When Lu$_3$Bi(BO$_3$)$_4$ in R3 is calculated with DFT (r2SCAN), the unit cell volume (hexagonal axes, 60 atoms) is 721.8 Å³.

When HgSeO2F in P2_1/c, monoclinic is calculated with r²SCAN+rVV10, the unit cell volume is 351.2 Å³ and the number of atoms in the cell is 20.